Calculated properties

Calculations on Sr4AlRuO8 (Cmmm) with r2SCAN yield a principal EFG component Vzz at the Al site of -2.05 ×10²¹ V/m², an asymmetry parameter η of the Al EFG tensor of 0.00, a size of the Al NMR quadrupolar coupling CQ of 7.27 MHz, a highest ν_NQR(Al) of 2.18 MHz, a principal EFG component Vzz at the Ru site of 1.73 ×10²¹ V/m² and an asymmetry parameter η of the Ru EFG tensor of 0.04.
Calculations on CsHgMoCl6 (P312) with r²SCAN+U+rVV10 shifted to the HSE06 gap yield a threshold energy for direct absorption of 1 per micrometer of 3.18 eV, a calculated absorption edge offset above Eg of 0.20 eV, a threshold energy for direct absorption of 10 per micrometer of 3.32 eV, a direct contribution to the absorption coefficient at 589 nm of 0.00 per μm and an ideal solar conversion efficiency of a 0.5 micron thick PV cell without phonon-assisted absorption of 2.8 %.